Hf3Zr3PdSb2 (space group P-62m) by PBEsol => volume of the unit cell (Z = 1) 188.5 Å³, volume per atom 20.94 Å³
AlRhRuSc (space group F-43m) by PBE => volume of the unit cell (16 atoms) 241.0 Å³
ZnRu4Si3 (space group Im-3m) by r2SCAN => volume of the unit cell (Z = 2) 200.2 Å³
Cu8HfSc3 (space group P4/mmm) by r2SCAN => volume of the unit cell 178.0 Å³, number of atoms in the cell 12, volume per atom 14.83 Å³
Zn2KI5 (space group C2) by r2SCAN => volume of the unit cell 666.1 Å³, number of atoms in the cell 16, volume per atom 41.63 Å³
VScFe2O6 (space group R3) by r²SCAN+U => volume of the unit cell (hexagonal axes) 315.6 Å³, number of formula units Z 3
Ca2Sr5Ba5 (space group C2/m) by r2SCAN => volume of the unit cell (24 atoms) 1381 Å³, volume per atom 57.55 Å³
MgWPt2 (space group P4/mmm) by SCAN+rVV10 => volume of the unit cell 59.49 Å³, number of atoms in the cell 4, volume per atom 14.87 Å³
Zn6Mg2CaSr7 (space group Fmm2) by r2SCAN => volume of the unit cell 1937 Å³, number of formula units Z 4, volume per atom 30.26 Å³
Ga3P2As (space group Imm2) by GFN1-xTB (tight binding) => volume of the unit cell (Z = 2) 275.1 Å³
Mn2FeCuSb2 (space group R3m) by PBE => volume of the unit cell (hexagonal axes, Z = 3) 316.6 Å³
Ge2InGaTe5 (space group P3m1) by rVV10 => volume of the unit cell 267.3 Å³, number of formula units Z 1
Zr4N (space group Cmce) by MACE-MPA-0 (machine-learned potential) => volume of the unit cell (Z = 4) 387.9 Å³
Au4BaSb2 (space group R-3m) by r2SCAN => volume of the unit cell (hexagonal axes) 519.3 Å³, number of formula units Z 3
Ti7ZrCd8O24 (space group R3) by r²SCANh => volume of the unit cell (hexagonal axes, 120 atoms) 1374 Å³
WC-type MoN by PBEsol => volume of the unit cell 19.75 Å³, number of atoms in the cell 2, volume per atom 9.877 Å³
Sr7CdGa16Te16Se16 (space group P2) by HSEsol => volume of the unit cell (56 atoms) 1636 Å³, volume per atom 29.21 Å³
Li2ClI (space group Amm2) by rev-vdW-DF2 => volume of the unit cell 192.2 Å³, number of formula units Z 2
Sr3As2 (space group R-3c) by optB88-vdW => volume of the unit cell (hexagonal axes, Z = 6) 1112 Å³
Mg2BaAs2 (space group I4/mmm) by vdW-DF2 => volume of the unit cell (Z = 2) 276.9 Å³
AlPt8 (space group I4/mmm) by vdW-DF-C09 => volume of the unit cell 269.1 Å³, number of formula units Z 2
WTiHfN3 (space group P3m1) by RPBE => volume of the unit cell (6 atoms) 64.41 Å³
InCsTe3 (space group P2_1/c) by PBEsol => volume of the unit cell 803.7 Å³, number of atoms in the cell 20
Ca3VO4 (space group Cmmm) by HISS (remark: not the ground state) => volume of the unit cell (Z = 2) 202.6 Å³
PdTeO3 (space group C2/m) by r²SCAN+rVV10 => volume of the unit cell 303.6 Å³, number of atoms in the cell 20
3C-SiC by SCAN => volume of the unit cell 82.94 Å³, number of formula units Z 4
InNi2P (space group Pmmn) by PBEsol => volume of the unit cell 113.3 Å³, number of atoms in the cell 8
Sb2SeTe2 (space group R3m) by PBE+D3(BJ) => volume of the unit cell (hexagonal axes, Z = 3) 443.2 Å³, volume per atom 29.55 Å³
IrLaSi3 (space group I4mm) by PET-OMat-S (machine-learned potential) => volume of the unit cell (10 atoms) 182.8 Å³
InZn2NO2 (space group Cmc2_1) by MACE-MPA-0 (machine-learned potential) => volume of the unit cell 325.9 Å³, number of atoms in the cell 24
Al9Gd6SiO23N (space group C2) by r2SCAN => volume of the unit cell (Z = 4) 1770 Å³, volume per atom 11.06 Å³
AlP (space group P-6m2) by PBEsol => volume of the unit cell (2 atoms) 32.93 Å³